At the the bands' velocities (r2SCAN, with PBEsol's spin-orbit correction) level, Ni2SnAs in Pmmn, No. 59 (spin-orbit: if heavy) shows a Drude plasma frequency from r2SCAN, SOC-corrected where applicable of 5.60 eV.